DFT results

Formula; Space group; Theory; net magnetisation per formula unit [Bohr magnetons]
Ba3Nb2O7; #139; r2SCAN; 0.00
alpha-MnAs; P63/mmc; r2SCAN; 3.7
CsNiCrCl6; Cmc21; r2SCAN+rVV10; 0.00
beta-MoO3; P21/c; HSE06; 0.00